Compound	System	Theory	Remark	Trapping energy [eV]
hexagonal antiperovskite Ba₃SbN	self-trapped electron	r2SCAN+rVV10	no self-trapped carrier was found	0.00